Calculated properties

With r2SCAN meta-GGA, we obtain for AgAuSn2 in R3m a theoretical fundamental gap including spin–orbit effects of 0.00 eV.
With r2SCAN meta-GGA, we obtain for FeHgAsO in P4/nmm a theoretical fundamental gap including spin–orbit effects of 0.00 eV.
With HSE06 hybrid DFT, we obtain for a disordered solid solution of LaxY1−xScO3 (x = 0.625) in Pnma a theoretical fundamental gap including spin–orbit effects of 5.94 eV and a theoretical bandgap bowing coefficient b of 0.31 eV.
With r2SCAN meta-GGA, we obtain for La4 Mg7 Sn6 in C2/m a theoretical fundamental gap including spin–orbit effects of 0.00 eV.